r2SCAN+U gives tetragonal CrIrO₆Sn (space group P4₂nm, #102) a rms displacement at 298 K (O, c) of 0.059 Å and a rms displacement at 298 K (O, perpendicular to c) of 0.072 Å. r2SCAN gives K7SrY2B15O30 (space group R32) an energy above hull of 1 meV/atom, a cohesive energy of 6.27 eV/atom and a density of 2.56 g/cm³. HSE06 gives orthorhombic BiO₁₄P₅ (space group Pnma, #62) a theoretical band gap of 7.02 eV. r2SCAN+U predicts that rhombohedral InMn₂O₆Sc (space group R3, #146) has a rms displacement at 298 K (Mn, c) of 0.068 Å, a rms displacement at 298 K (Mn, perpendicular to c) of 0.063 Å, a rms displacement at 298 K (Sc, c) of 0.070 Å, a rms displacement at 298 K (Sc, perpendicular to c) of 0.063 Å, a rms displacement at 298 K (In, c) of 0.067 Å and a rms displacement at 298 K (In, perpendicular to c) of 0.063 Å. r2SCAN+rVV10 gives melt-quenched amorphous C:H (30 at.% H, density 1.951 g/cm³) (remark: a learned potential made the glass; this method failed its lab check; its conductivities tend to be low) a Allen-Feldman thermal conductivity at 300 K of 1.32 W/(m K) and a thermal diffusivity at 300 K of 0.743 mm²/s. r2SCAN+rVV10 predicts that the orthorhombic Gd₃NbO₇ (100)/cubic GaSb (110) interface has a work of separation of 0.98 J/m², a shortest distance across of 1.85 Å and an interface dipole of -2.02 eV. r2SCAN+rVV10 predicts that SnGe2Sb2Te6 (space group R3m) (at 6 GPa) has a lowest optical phonon at the zone centre (negative if imaginary) of 37.15 cm⁻¹. r2SCAN predicts that Nb3GaSi (space group Cmmm) has a permittivity at 633 nm (ε1) of 4.1 and a permittivity at 633 nm (ε2) of 21. r2SCAN gives Ba6In2O (space group P21/c) a resistivity times mean free path along worst axis of 45.3 ×10⁻¹⁶ Ω m² and a spin polarisation of current of 2 %. r2SCAN+rVV10 predicts that the (110) monoclinic AlCl₃ surface (space group C2/m, #12) (Cl-terminated, with Cl and Al beneath, from the bulk band edges) has a surface ionization energy of 9.02 eV. r2SCAN gives triclinic N₂OZr₂ (space group P1, #1) a theoretical least direct gap of 2.15 eV. PBEsol gives monoclinic Br₂Cl₄KMoRb (space group C2, #5) (uniaxial [001] strain of -1.2%) a theoretical band gap of 0.00 eV.